Calculations on CsLiLaRuO6 (F-43m) with PBEsol yield a unit-cell volume of 609.6 Å³ and a number of atoms in the cell of 40.

With PBE0+SOC, we obtain for ordered CsBa0.25Sr0.75Bi (I-42m) a unit-cell volume (24 atoms) of 1248 Å³.

Calculations on SiO2 (silicon(IV) oxide) (Cc) with non-SCC DFTB (tight binding) yield a unit-cell volume (24 atoms) of 343.3 Å³.

With LDA, we obtain for ordered Ta0.75Nb0.25CoGe (P-43m) a unit-cell volume (12 atoms) of 175.5 Å³.

Calculations on antifluorite dilithium sulfide with r²SCAN yield a unit-cell volume (Z = 4) of 183.5 Å³.

With HSE06, we obtain for CuZnTeI (P3m1) a unit-cell volume (Z = 1) of 115.6 Å³ and a volume per atom of 28.91 Å³.

Calculations on the zinc cadmium telluride ZnCd5Te6 (P31m) with PET-MAD-S 1.6 (machine-learned potential) yield a unit-cell volume of 407.9 Å³ and a number of formula units Z of 1.

With PET-OMat-S+D3(BJ) (machine-learned potential), we obtain for B2GaAl2N5 (I-4m2) a unit-cell volume of 172.9 Å³, a number of atoms in the cell of 20 and a volume per atom of 8.644 Å³.

Calculations on the Y-Be-Zn compound YBeZn4 (P-6m2) with r²SCAN yield a unit-cell volume of 93.24 Å³, a number of atoms in the cell of 6 and a volume per atom of 15.54 Å³.

With LAK, we obtain for TiNbRu4Al2 (P4/mmm) a unit-cell volume of 118.2 Å³ and a number of formula units Z of 1.

With PET-OMAD-S (machine-learned potential), we obtain for the cesium thallium iodide CsTl2I3 (P-3m1) a unit-cell volume of 269.3 Å³, a number of formula units Z of 1 and a volume per atom of 44.89 Å³.

With PET-OMAD-S (machine-learned potential), we obtain for the Ca-Mg-Ag compound CaMg4Ag2 (P42/mnm) a unit-cell volume of 313.5 Å³ and a number of atoms in the cell of 14.